Calculated properties

When monoclinic Sc4BiAsSe2 in P2/m, no. 10 is calculated with r2SCAN, the magnitude of the As quadrupole coupling constant is 5.31 MHz and the frequency of the uppermost As NQR line is 2.70 MHz. We ran r2SCAN on rhombohedral ScZr2Zn9 in R-3m, no. 166 and found that its magnitude of the Zr quadrupole coupling constant is 10.3 MHz and its frequency of the uppermost Zr NQR line is 3.09 MHz. When orthorhombic RbBa2PaO5 in Immm, no. 71 is calculated with r2SCAN, the magnitude of the Ba quadrupole coupling constant is 61.6 MHz, the frequency of the uppermost Ba NQR line is 32.0 MHz, the protactinium electric field gradient (Vzz) is -27.0 ×10²¹ V/m² and the asymmetry parameter of the electric field gradient at Pa is 0.80. When Sc3NiRh2In3 in P-62m is calculated with r2SCAN, the magnitude of the In quadrupole coupling constant is 113 MHz and the frequency of the uppermost In NQR line is 18.6 MHz. We ran r2SCAN on hexagonal SrLa2Ga6 in P6/mmm, no. 191 and found that its magnitude of the La quadrupole coupling constant is 13.9 MHz, its frequency of the uppermost La NQR line is 2.98 MHz, its gallium electric field gradient (Vzz) is 0.91 ×10²¹ V/m², its asymmetry parameter of the electric field gradient at Ga is 0.76, its magnitude of the Ga quadrupole coupling constant is 3.78 MHz and its frequency of the uppermost Ga NQR line is 2.06 MHz. When tetragonal La2Pd4Zn3Ga in P-4m2, no. 115 is calculated with r2SCAN, the magnitude of the Ga quadrupole coupling constant is 10.9 MHz and the frequency of the uppermost Ga NQR line is 5.45 MHz. When tetragonal SrIrGa in P4/nmm, no. 129 is calculated with r2SCAN, the magnitude of the Ga quadrupole coupling constant is 2.30 MHz and the frequency of the uppermost Ga NQR line is 1.15 MHz. We ran r2SCAN on monoclinic LaNbO4 (lanthanum niobate) in P2/c, no. 13 and found that its magnitude of the Nb quadrupole coupling constant is 84.8 MHz and its frequency of the uppermost Nb NQR line is 14.1 MHz. We ran r2SCAN on monoclinic Li4GdBiO6 in C2, no. 5 and found that its magnitude of the Bi quadrupole coupling constant is 32.4 MHz and its frequency of the uppermost Bi NQR line is 5.02 MHz. We ran r2SCAN on hexagonal Hf2CrB6 in P6/mmm, no. 191 and found that its magnitude of the Cr quadrupole coupling constant is 9.31 MHz, its frequency of the uppermost Cr NQR line is 4.66 MHz, its boron electric field gradient (Vzz) is -0.51 ×10²¹ V/m², its asymmetry parameter of the electric field gradient at B is 0.16, its magnitude of the B quadrupole coupling constant is 0.505 MHz and its frequency of the uppermost B NQR line is 0.253 MHz. We ran r²SCAN+U+rVV10 on ilesite (MnSO4·4H2O) and found that its magnitude of the S quadrupole coupling constant is 1.38 MHz and its frequency of the uppermost S NQR line is 0.781 MHz. When tetragonal La4NiPd in P4/mcc, no. 124 is calculated with r2SCAN, the magnitude of the Ni quadrupole coupling constant is 1.62 MHz, the frequency of the uppermost Ni NQR line is 0.808 MHz, the palladium electric field gradient (Vzz) is -3.20 ×10²¹ V/m², the asymmetry parameter of the electric field gradient at Pd is 0.00, the magnitude of the Pd quadrupole coupling constant is 51.0 MHz and the frequency of the uppermost Pd NQR line is 15.3 MHz.